{"formula": "BeAs2", "sg": "C2/c", "xc": "r²SCAN", "calculated logarithmic volume derivative of the minimum direct bandgap [eV]": -0.29, "bulk modulus (K) [GPa]": 76.8}